Computed values

Formula  Symmetry  Functional  Remark  Result
CaMgPd6  P4/mmm  r2SCAN  -  conventional cell volume (Z = 1) 129.1 Å³; volume per atom 16.14 Å³
tetragonal BaSnO2Te  P4/mmm, No. 123  PBE  -  conventional cell volume (Z = 1) 114.7 Å³
cubic TiPdPb  F-43m, No. 216  EAM (force field)  -  conventional cell volume 283.8 Å³; number of formula units Z 4
rhombohedral Zn3GaAlO6  R3m, No. 160  HISS  -  conventional cell volume (hexagonal axes) 351.8 Å³; number of formula units Z 3; volume per atom 10.66 Å³
NbGa3B2  Pm  r2SCAN  -  conventional cell volume 986.4 Å³; number of atoms in the cell 72
1T-CrS2  -  rVV10  -  conventional cell volume 53.09 Å³; number of atoms in the cell 3
tetragonal HfCo2BSi  I4mm, No. 107  PBEsol  doubtful: it relaxed to a cell whose proportions differ from the given one's by over 8%  conventional cell volume (Z = 2) 113.9 Å³; volume per atom 11.39 Å³
triclinic LiAgMgSiSe3Te  P1, No. 1  r2SCAN+SOC  -  conventional cell volume (Z = 1) 206.0 Å³
cubic CuGaAl  F-43m, No. 216  SevenNet-l3i5 (machine-learned potential)  -  conventional cell volume 195.1 Å³; number of atoms in the cell 12
orthorhombic Na2Pd3O4  Immm, No. 71  r2SCAN  -  conventional cell volume 219.2 Å³; number of atoms in the cell 18
rhombohedral Cd2SeTe  R3m, No. 160  PET-MAD-S 1.6+D3(BJ) (machine-learned potential)  -  conventional cell volume (hexagonal axes) 377.1 Å³; number of formula units Z 3; volume per atom 31.43 Å³
orthorhombic HfSi3  Cmcm, No. 63  r2SCAN  -  conventional cell volume (32 atoms) 548.2 Å³